r2SCAN+rVV10, from the elastic constants predicts that CsIr₄Al₃Sb (space group P4/nmm, no. 129) has a compressional wave speed in the polycrystal of 3.13 km/s, a vt (polycrystal) of 1.87 km/s and a Debye characteristic temperature from elastic data of 187 K. r2SCAN, from the elastic constants gives ZnIn₂SnO₆ (space group Ibca, no. 73) a compressional wave speed in the polycrystal of 6.09 km/s, a vt (polycrystal) of 3.09 km/s and a Debye characteristic temperature from elastic data of 446 K.